With r2SCAN+rVV10, we obtain for AuSn2Sb2 in Pbam an Au 5d PDOS at E_F (states/eV/Au atom) of 0.11, a Sn 5s PDOS at E_F (states/eV/Sn atom) of 0.069, a Sn 5p PDOS at E_F (states/eV/Sn atom) of 0.40, a Sb 5s PDOS at E_F (states/eV/Sb atom) of 0.044 and a Sb 5p PDOS at E_F (states/eV/Sb atom) of 0.44. With r²SCAN, we obtain for La3CuAl3 in C2/m a La 5d PDOS at E_F (states/eV/La atom) of 0.80, a La 4f PDOS at E_F (states/eV/La atom) of 0.10, a Cu 3d PDOS at E_F (states/eV/Cu atom) of 0.11 and an Al 3p PDOS at E_F (states/eV/Al atom) of 0.44.